First-principles data

| Compound | Space group | Case | Method | Remark | Energy cost of the most favourable interchange of two atoms of different species [eV] |
|---|---|---|---|---|---|
| LaCuTe2 | P21/c | elements: metals | r2SCAN+rVV10 | - | 3.46 |
| PaPt | Cmcm | elements: metals | r2SCAN | - | 2.76 |
| Ti3Co4Cu | R-3m | - | r2SCAN | - | 0.35 |
| SrAl$_{2}$C$_{2}$ | I4/mmm | - | r2SCAN | - | 4.75 |
| YCo2B4 | Immm | elements: metals | r2SCAN | another defect is cheaper | 2.25 |
| ErIrIn | P$\bar{6}$2m | - | r2SCAN | - | 1.31 |
| ScNb$_{3}$O$_{9}$ | C2/c | elements: metals | PBE0 | - | 1.24 |
| MnFe$_{3}$SiSe$_{2}$Cl$_{2}$ | P3m1 | elements: metals | r2SCAN | - | 0.98 |